Computed values

HfPtS4 [P2/m] was studied in optB88-vdW, where its unit cell volume (6 atoms) equals 124.7 Å³.
Within LDA, rhombohedral InGa3P3Sb [#160] is found to have a unit cell volume (hexagonal axes) of 551.0 Å³ and a number of formula units Z of 3.
Within r²SCAN, Cs2TlAsCl6 [Fm-3m] is found to have a unit cell volume (Z = 4) of 1329 Å³.
hexagonal Cs2OsO4 [#193] was studied in r²SCAN, where its unit cell volume (14 atoms) equals 284.6 Å³.
rock-salt LaO [Fm-3m] was studied in PBEsol, where its unit cell volume (8 atoms) equals 132.2 Å³ and its volume per atom equals 16.52 Å³.
Within r²SCAN, rhombohedral BaCa2(AsO4)2 [#148] is found to have a unit cell volume (hexagonal axes) of 527.3 Å³ and a number of atoms in the cell of 39.
monoclinic Sn4Ge9Si3 [#8] was studied in PBE, where its unit cell volume (32 atoms) equals 831.3 Å³ and its volume per atom equals 25.98 Å³.
cubic LuCu5 [#216] was studied in r²SCAN-L, where its unit cell volume (24 atoms) equals 337.6 Å³.
Within PET-OMat-S (machine-learned potential), orthorhombic RuNi2 [#38] is found to have a unit cell volume of 142.9 Å³ and a number of formula units Z of 4.
Within r²SCAN, orthorhombic BaPbSi2O6 [#63] is found to have a unit cell volume of 626.8 Å³ and a number of formula units Z of 4.
Within r²SCAN, trigonal Si2GeSn [#156] is found to have a unit cell volume of 96.27 Å³ and a number of formula units Z of 1.
rhombohedral Ta4MoSSe9 [#160] was studied in r²SCAN+rVV10, where its unit cell volume (hexagonal axes, 45 atoms) equals 971.6 Å³.
Within r²SCAN+rVV10, tetragonal Cu3GaTe2I2 [#115] is found to have a unit cell volume (Z = 1) of 215.2 Å³ and a volume per atom of 26.90 Å³.
Within r²SCAN, trigonal LiEuGaF6 [#163] is found to have a unit cell volume of 239.4 Å³, a number of atoms in the cell of 18 and a volume per atom of 13.30 Å³.
Within PBEsol, C40 vanadium disilicide [#181] is found to have a unit cell volume (9 atoms) of 112.0 Å³.
monoclinic RbAl(SO4)2 (rubidium aluminium sulfate) [#12] was studied in r²SCAN, where its unit cell volume (Z = 2) equals 329.8 Å³.
Within PET-OMat-S (machine-learned potential), monoclinic Fe5Co3B8 [#8] is found to have a unit cell volume (32 atoms) of 252.0 Å³ and a volume per atom of 7.874 Å³.
AgTaCl7 [P-1] was studied in r²SCAN, where its unit cell volume (18 atoms) equals 495.0 Å³.
orthorhombic ZrIr [#63] was studied in r²SCAN, where its unit cell volume (16 atoms) equals 292.8 Å³.
Within r²SCAN, CrWMn2Rh12 [I4/mmm] is found to have a unit cell volume of 442.7 Å³ and a number of atoms in the cell of 32.
tetragonal SrPdGa3 [#107] was studied in AM05, where its unit cell volume (10 atoms) equals 200.9 Å³.
monoclinic Ca4Mg2BiAsSb2 [#6] was studied in PET-MAD-S 1.6 (machine-learned potential), where its unit cell volume (Z = 1) equals 287.8 Å³.
Within r²SCAN, trigonal SrB2O3F2 [#157] is found to have a unit cell volume (8 atoms) of 78.87 Å³.
tetragonal ZnInGaTe4 [#82] was studied in PBE, where its unit cell volume (14 atoms) equals 465.4 Å³.
trigonal AgPd2Te3 [#164] was studied in r²SCAN, where its unit cell volume equals 291.6 Å³, its number of atoms in the cell equals 12 and its volume per atom equals 24.30 Å³.
Within r²SCAN+rVV10, FrCl3 [R-3m] is found to have a unit cell volume (hexagonal axes, Z = 3) of 383.9 Å³ and a volume per atom of 31.99 Å³.
Within r²SCAN+rVV10, K2Se5 [P212121] is found to have a unit cell volume of 812.0 Å³ and a number of atoms in the cell of 28.
tetragonal HfW2N [#129] was studied in r²SCAN, where its unit cell volume equals 111.1 Å³ and its number of formula units Z equals 2.
Within PBE, monoclinic HfTiVN3 [#12] is found to have a unit cell volume (24 atoms) of 243.8 Å³.
orthorhombic VMo2NbO8 [#47] was studied in PBEsol (remark: doubtful), where its unit cell volume (12 atoms) equals 129.2 Å³.
perovskite-type YRh3B [#221] was studied in LDA, where its unit cell volume (5 atoms) equals 70.08 Å³.
Within PBEsol, rhombohedral Li2Sc2Te3Se [#160] is found to have a unit cell volume (hexagonal axes) of 725.8 Å³ and a number of formula units Z of 3.